DFT results

ZrRhCu (space group Pnma); r2SCAN; logarithmic mean energy of the phonons that couple in r2SCAN 11.9 meV; London penetration depth without defects in r2SCAN 58 nm; coherence length without defects in r2SCAN 911 nm; product of λ and the phonons' mean square energy in r2SCAN 101 meV²; depairing current density without defects 3.2 MA/cm²